Simulation summary

At the PBEsol+DMFT level, ZrTi2PdO (space group I4/mcm) shows a largest paramagnetic-state d-shell local moment at long times of 0.275 μB and a largest instantaneous d-electron local moment of 1.632 μB.